Sc4Ni3PtSb4 (P-43m)
functional: PET-OMAD-S (machine-learned potential)
conventional cell volume (12 atoms): 228.5 Å³

ordered Mg0.2Cd0.2Zn0.6Se (R3m)
functional: r2SCAN+rVV10
unit cell volume (hexagonal axes, 30 atoms): 728.1 Å³

ScIrInAl4 (P4/mmm)
functional: r2SCAN meta-GGA
unit cell volume: 125.1 Å³
number of formula units Z: 1

Ti2VSnSe8 (P3m1)
functional: rev-vdW-DF2
cell volume (12 atoms): 272.5 Å³